DFT results

Formula, Space group, measured, Functional, Result
K2PuNb3O12, R-3m, -, r2SCAN+U, energy above hull (E_hull) 110 meV/atom; mass density 4.50 g/cm^3
Rb2KNpF8, I-4m2, -, r2SCAN+U, energy above hull (E_hull) 3 meV/atom; mass density 4.49 g/cm^3
C8H14N4O6P2, P-1, -, r2SCAN+rVV10, energy above hull (E_hull) 205 meV/atom; atomisation energy per atom 4.66 eV/atom; mass density 1.75 g/cm^3
Cs2CePd3S6, Fmmm, -, r2SCAN+rVV10, energy above hull (E_hull) 0.0 meV/atom; atomisation energy per atom 4.35 eV/atom; mass density 4.84 g/cm^3
C14H12CdN8S2, P-1, -, r2SCAN+rVV10, energy above hull (E_hull) 273 meV/atom; atomisation energy per atom 4.86 eV/atom; mass density 1.85 g/cm^3
SiTe2, P21/c, SiTe2 (phase not stated): density 4.39 g/cm³, r2SCAN+rVV10, energy above hull (E_hull) 7 meV/atom; atomisation energy per atom 3.35 eV/atom; mass density 4.66 g/cm^3; ΔHf (incl. SOC) -0.068 eV/atom
CaN2F2, C2/m, -, r2SCAN+rVV10, energy above hull (E_hull) 123 meV/atom; atomisation energy per atom 5.18 eV/atom; mass density 2.12 g/cm^3
NiCuTl2F6, P4/mmm, -, r2SCAN+U, energy above hull (E_hull) 22 meV/atom; mass density 7.77 g/cm^3; ΔHf (incl. SOC) -1.995 eV/atom
V4O7F5, P1, -, r2SCAN+U, energy above hull (E_hull) 17 meV/atom; mass density 3.52 g/cm^3
Cu2KAsS3, P-1, -, r2SCAN, energy above hull (E_hull) 12 meV/atom; atomisation energy per atom 3.48 eV/atom; mass density 3.88 g/cm^3
SnSrTe2, P21/c, -, r2SCAN+rVV10, energy above hull (E_hull) 24 meV/atom; atomisation energy per atom 3.74 eV/atom; mass density 5.39 g/cm^3; ΔHf (incl. SOC) -1.127 eV/atom
C26H32CaN2O14P2, P-1, -, r2SCAN+rVV10, energy above hull (E_hull) 151 meV/atom; atomisation energy per atom 4.95 eV/atom; mass density 1.64 g/cm^3
Na3Fe(SO4)3, R-3, -, r2SCAN+U, energy above hull (E_hull) 0.0 meV/atom; mass density 2.91 g/cm^3
PdAuTeO6, C2/c, -, r2SCAN, energy above hull (E_hull) 55 meV/atom; atomisation energy per atom 3.53 eV/atom; mass density 7.76 g/cm^3; ΔHf (incl. SOC) -0.549 eV/atom
BaCl4, P-1, -, r2SCAN+rVV10, energy above hull (E_hull) 40 meV/atom; atomisation energy per atom 3.36 eV/atom; mass density 3.32 g/cm^3
PbMgNpO6, P-31c, -, r2SCAN, energy above hull (E_hull) 66 meV/atom; atomisation energy per atom 5.16 eV/atom; mass density 8.14 g/cm^3; ΔHf (incl. SOC) -2.286 eV/atom